When the Co-Cu compound Co₃Cu in Pm3̄m is calculated with r2SCAN, the total magnetic moment per formula unit is 5.70 μB.
When the Mo-Fe-Pt compound Mo₂FePt in Pmmm is calculated with r2SCAN, the total magnetic moment per formula unit is 0.00 μB.
We ran r2SCAN+rVV10 on sodium lanthanum molybdenum sulfide (Na₃La₃Mo₂₀S₄₆) in P1 and found that its net moment m per formula unit is 0.00 Bohr magnetons.
We ran rVV10 on HfV₂SSe₅ in P3m1 (remark: another spin order may be lower) and found that its total magnetic moment per formula unit is 2.10 μB.
When titanium vanadium oxide (TiVO₄) in Pmc2₁ is calculated with LDA+U (remark: other calculations of this phase find no net moment), the total magnetic moment per formula unit is 1.00 μB.
We ran vdW-DF2 on barium iridium oxide (Ba₂IrO₄) in P4/mmm and found that its net moment is 0.00 μB/formula unit.
When lutetium platinum silicide (Lu₂PtSi) in Fm3̄m is calculated with r2SCAN, the total magnetic moment is 0.00 μB per formula unit.
When BaSrYFeO₆ in F4̄3m is calculated with LDA (remark: another spin order may be lower), the total magnetic moment is 3.0 μB per formula unit.
We ran HSE06 on Cr₃Si₂O₈ in Cmce and found that its magnetic moment is 0.00 μB/formula unit.
We ran r2SCAN+U on La2FeReO8 in I-4 and found that its magnetic moment is 0.00 μB/formula unit.
We ran r2SCAN on lanthanum hafnium oxide (La₂Hf₃O₉) in Pmma and found that its total spin moment per formula unit is 0.00 μB.
When bismuth mercury zirconium oxide (Bi₁₆HgZr₁₅O₅₆) in P1 is calculated with r2SCAN, the magnetic moment per formula unit is 0.00 μB.
When FeCo2Ga4 in I4/mmm is calculated with r2SCAN (remark: doubtful), the net magnetic moment is 0.25 μB/formula unit.
When BaZn2Sb2 in P-3m1 is calculated with r2SCAN, the total magnetic moment is 0.00 μB per formula unit.
When Ni7In2Si8O26 in P1 is calculated with r2SCAN (remark: the magnetic order is undecided), the net magnetic moment is 6.00 μB per formula unit.
We ran r2SCAN+U on strontium manganese oxide (Sr₂Mn₂O₅) in Ima2 and found that its total spin moment per formula unit is 0.00 μB.
When the Ca-Rh-Ga compound Ca₃RhGa₃ in Cmcm is calculated with r2SCAN, the net moment is 0.00 μB/formula unit.
We ran r2SCAN on SrPd₉Si₂P₃ in P6₃/mmc and found that its net moment per formula unit is 0.00 μB.
When ZrSe₂S in Pnma is calculated with r2SCAN+rVV10, the magnetic moment is 0.00 μB per formula unit.
When barium magnesium oxide (BaMgO₂) in P3₁21 is calculated with r2SCAN, the total spin moment is 0.00 μB per formula unit.
When Rb2Na2PaSe4 in C2/m is calculated with r2SCAN+rVV10, the net moment m per formula unit is 0.00 Bohr magnetons.
We ran r2SCAN+rVV10 on Ca3MgSi2 in P21/m and found that its net magnetic moment is 0.00 μB per formula unit.
We ran vdW-DF-cx on the Mo-W-Co compound MoW₆Co in P6̄m2 and found that its magnetic moment is 0.40 μB/formula unit.
We ran HSE06 on lead titanium vanadium sulfide (Pb₂TiVS₆) in Pmm2 (remark: another spin order may be lower) and found that its total spin moment is 1.00 μB/formula unit.